First-principles data

When CdRbS₃Sb (space group P2₁/m) is calculated with r2SCAN+rVV10, the calculated least direct gap with spin-orbit coupling is 1.86 eV.

We ran r2SCAN+rVV10 on C₁₅H₉BrClN₂O₃Re (space group P-1) and found that its calculated least direct gap with spin-orbit coupling is 1.86 eV.